At the r2SCAN meta-GGA level, Sc2Pt3Si2 (Pbam) shows an intermediate principal plasma energy normalized to the largest of 0.82, a solar absorptance αs (flat surface) of 51 %, a luminous transmittance in daylight (10 nm film) of 19 %, a plasmonic quality factor −ε1/ε2 at 633 nm of 0.00, a reflectance R at λ = 633 nm of 52 % and a ΔR between polarizations at 633 nm of 12 points.